DFT-HSE06 gives Cs3Na2CuAs2 (P63/mmc, No. 194) a calculated band gap of 1.0 eV. DFT-HSE06 predicts that Ag2Te2S (C2/m, No. 12) has a calculated band gap of 0.0 eV. DFT-HSE06 predicts that Ni2Te3 (R-3m) has a calculated band gap of 0.0 eV. DFT-HSE06 gives CsPCl6 (R-3m, No. 166) a calculated band gap of 2.8 eV. DFT-HSE06 gives Ga2GeBr8 (C2/m, No. 12) a calculated band gap of 3.6 eV. DFT-HSE06 gives Na2RhO2F (P-3m1) a calculated band gap of 3.3 eV. r2SCAN+rVV10 predicts that omeiite (OsAs2) (Pnnm) has a calculated band gap of 0.8 eV. As measured, it has an optical gap of 0.9 eV (298 K, approximate, diffuse reflectance). DFT-HSE06 predicts that a random solid solution of YTixV1−xO3 (x = 0.25) (Pnma, No. 62) has a calculated band gap of 1.2 eV. DFT-HSE06 gives Y2IrO6 (P42/mnm) a calculated band gap of 1.8 eV. DFT-HSE06 predicts that Sr2AlMoO6 (I4/mmm, No. 139) has a calculated band gap of 1.3 eV. DFT-HSE06 gives Rb3Mn2GeBr9 (P-3m1, No. 164) a calculated band gap of 3.0 eV. HSEsol gives ordered Ge0.5Si0.5O2 (Cmmm, No. 65) ((001) biaxial strain, ε∥ = -3%, ε⊥ = 0) a calculated band gap of 6.1 eV. DFT-r2SCAN predicts that WAgCoCu (F-43m, No. 216) has a calculated band gap of 0.0 eV. DFT-HSE06 predicts that BaCO3 (R3m) has a calculated band gap of 6.4 eV. DFT-HSE06 predicts that Ca2EuV2O8 (R-3m, No. 166) has a calculated band gap of 1.4 eV. DFT-HSE06 gives CsAg2VO4 (I-42m, No. 121) a calculated band gap of 3.0 eV. DFT-HSE06 gives CsCaTbCl6 (P312, No. 149) (remark: 4f levels left out) a calculated band gap of 7.0 eV. DFT-HSE06 gives Ni2CrSe4 (Imma) a calculated band gap of 0.0 eV. HSE12 predicts that CaMgGa3 (I-4m2, No. 119) (at the lattice parameters of CaZnGa3) has a calculated band gap of 0.0 eV. DFT-r2SCAN gives Sc4Ti2Ge3C3 (C2/c) a calculated band gap of 0.0 eV. r2SCAN+rVV10 predicts that LaCo2As3 (P21, No. 4) has a calculated band gap of 0.0 eV. DFT-r2SCAN predicts that FeSb2O6 (P-31m, No. 162) (ordering with P-31m symmetry, 33% of pairs unlike) has a calculated band gap of 0.0 eV. DFT-HSE06 predicts that CuMg30FeO32 (P4/mmm, No. 123) has a calculated band gap of 1.3 eV. DFT-HSE06 predicts that Li2CeBr6 (P-31c) has a calculated band gap of 2.6 eV. r2SCAN+rVV10 gives KAcNb6Cl18 (R3, No. 146) a calculated band gap of 1.2 eV. DFT-HSE06 gives NaP2 (C2/m, No. 12) a calculated band gap of 1.4 eV. optB88-vdW gives InGaB2P3Sb (Cm, No. 8) a calculated band gap of 0.0 eV. r2SCANh gives Li2CdGeO4 (Pmn21, No. 31) a calculated band gap of 4.0 eV. DFT-r2SCAN predicts that TiTaNb2C4 (P2/m, No. 10) has a calculated band gap of 0.0 eV. HISS gives Cs2MgI2Cl2 (I4/mmm, No. 139) (-0.75% [100] uniaxial strain) a calculated band gap of 5.1 eV. DFT-HSE06 predicts that Ca4Al6WO16 (I-4, No. 82) has a calculated band gap of 5.7 eV. PBEsol+DMFT predicts that CrAg3S4 (P-43m, No. 215) has a calculated band gap of 0.0 eV.